Yb$_{2}$Zn(SO$_{4}$)$_{2}$(TeO$_{3}$)$_{2}$ [P-1] | r²SCAN | theoretical least direct gap slope with log volume: 0.87 eV | log moment slope with log volume: 0.01 | hydrostatic bulk modulus: 36.8 GPa